First-principles data

silver magnesium tin sulfide (Ag2MgSnS4) (space group P-42m, No. 111), free carriers (electrons) by HSE06 + spin-orbit coupling → maximum PF/τ at 300 K 3.0 ×10¹⁰ W/(m K² s), maximum PF/τ at 600 K 9.8 ×10¹⁰ W/(m K² s), maximum PF/τ at 900 K 19 ×10¹⁰ W/(m K² s)
Si (001)/Ir2Si interface, with interfacial Te by DFT-r2SCAN → interfacial energy γ 0.11 J/m2